Ni2Mg4GeO8 (I4/mmm, #139) / r²SCAN+U / unit cell volume: 292.8 Å³ / number of atoms in the cell: 30 / volume per atom: 9.760 Å³
Pd2TiMg (Cmmm, #65) / r²SCAN-L / cell volume V (Z = 2): 126.7 Å³ / volume per atom: 15.83 Å³
Hg3CdO4 (Pm, #6) / HSE06+D3(BJ) / cell volume: 121.6 Å³ / number of formula units Z: 1
Cu6TaVS8 (P-4m2) / DFT-r2SCAN / unit cell volume (16 atoms): 321.1 Å³
Ga3Cr (P42/mnm, #136) / DFT-r2SCAN / unit cell volume: 267.0 Å³ / number of formula units Z: 4
rutile SnO2 (P42/mnm) / SevenNet-0 (machine-learned potential) / conventional cell volume: 75.58 Å³ / number of formula units Z: 2 / volume per atom: 12.60 Å³
BiYbO2 (R-3m, #166) / DFT-PBEsol / conventional cell volume (hexagonal axes, 12 atoms): 201.9 Å³
Pt8Fe2Mo (C2/m, #12) / DFT-r2SCAN / conventional cell volume (22 atoms): 326.9 Å³